First-principles data

compound, space group, functional, result
HfZrCN, Pmn21, PBEsol, unit cell volume (8 atoms) 101.1 Å³; volume per atom 12.64 Å³
DyNpPo4, "Imm2, No. 44", r2SCAN+rVV10, unit cell volume 400.6 Å³; number of atoms in the cell 12
TiMoNbC3, "C2, No. 5", r2SCAN, unit cell volume (12 atoms) 126.5 Å³
Pb16PdZr3Ti12O48, Pm, r2SCANh, unit cell volume (80 atoms) 1077 Å³
CO2, "Pbcn, No. 60", HSE06+D3, unit cell volume 185.5 Å³; number of formula units Z 4; volume per atom 15.46 Å³
V4SiC3, "P63/mmc, No. 194", r2SCAN, unit cell volume 161.3 Å³; number of atoms in the cell 16
Sn3GeSSe7, Cm, rVV10, unit cell volume (24 atoms) 617.7 Å³
InFeF6, P-1, PBEsol0, unit cell volume (Z = 1) 113.8 Å³; volume per atom 14.22 Å³